{"formula": "Ta4Rh5Sb5", "sg": "I-4", "xc": "r2SCAN", "bulk modulus [GPa]": 158}